Calculated properties

NiAl in C2/m, monoclinic | DFT (r2SCAN) | mean imaginary part of the interband dielectric function from 800 to 2500 nm 26
FeTaTe₄ in C2/m, monoclinic | r2SCAN+rVV10 | mean Bader basin volume V_Bader of Fe 12.2 Å^3 | mean Bader basin volume V_Bader of Ta 15.2 Å^3 | mean Bader basin volume V_Bader of Te 31.6 Å^3
L12 NbRu3 in Pm-3m | DFT (r2SCAN) | interband contribution to ε_2 at 3 eV 24 | interband contribution to ε_2 at 5 eV 12
K₂VSeS₂ in P1̄, triclinic | r2SCAN+rVV10 shifted to the HSE06 gap | computed absorption onset energy minus bandgap 0.19 eV | direct absorption onset at α = 10 μm⁻¹ 2.96 eV | 589 nm absorption coefficient due to k-conserving transitions 0.00 per μm | theoretical maximum power conversion efficiency of a 0.5 μm thick solar cell from direct absorption 15.2 %
Si₂Te₃ in P3̄1m, trigonal | r2SCAN+rVV10 (remark: without LO-TO splitting) | top zone-centre optical mode 492 1/cm
Ca₂Pt₅P₂ in P4/mmm, tetragonal | DFT (r2SCAN) | mean Bader basin volume V_Bader of Ca 11.3 Å^3 | mean Bader basin volume V_Bader of Pt 19.6 Å^3 | mean Bader basin volume V_Bader of P 14.5 Å^3
BaMgCu₂Si₂ in P3̄m1, trigonal, substitutional Zn on the Cu site, dopant: Zn, 5.56% | DFT (r2SCAN) | density of states N(E) averaged over approximately E_F ± 0.4 eV 0.426 states/eV per atom
Rb₃GePSe₇ in P1̄, triclinic, substitutional I on the Se site, Wyckoff position 2i (0.47, 0.48, 0.7), at the chemical potential limit that most favours the defect | r2SCAN+rVV10 with HSE06 band edges | formation energy ΔE_f with the Fermi level at the center of the bandgap 1.36 eV
KRb3Li4Te4 in P-1 | r2SCAN+rVV10+SOC (remark: doubtful: it includes the strain energy of another functional's geometry) | relative energy vs. I4mm ordering -0.372 meV/atom
SrAu₂Ga₂ in P4/nmm, tetragonal | BEEF-vdW | density of states N(E) averaged over approximately E_F ± 0.4 eV 0.451 states/eV per atom
Si(001) contacted by TiSi | DFT (r2SCAN) | interfacial energy per unit area (γ_int) 1.55 J/m2
Sc₅N₄ (101̄7) in R3̄m, rhombohedral | DFT (r2SCAN) | E_surf 1.5 J/m2
TaRh₅ in Cmmm, orthorhombic | hybrid DFT (HSE06) | computed E_g 0.0 eV
F-43m InP(110) on F-43m ZnTe(110) | r2SCAN+rVV10 with HSE06 band edges | VBM of the film relative to the substrate -0.378 eV | CBM of the film relative to the substrate -1.03 eV
Li2FeBO4 in C2221 | hybrid DFT (HSE06) | site magnetic moment (max.) 3.79 μ_B | spontaneous magnetization 0.00 T | energy by which FM order is favored over the best competing order -8 meV per magnetic atom
Cs₃ClI₂ in P3̄m1, trigonal | hybrid DFT (HSE06) | computed lowest direct band-gap energy E_dir 4.896 eV